According to r²SCAN+rVV10 shifted to the HSE06 gap, Cs2SrCuCl6 (space group I4/mmm) has an ordinary refractive index at 589 nm of 1.78 and a refractive index for 589 nm light polarised parallel to the c-axis of 1.67.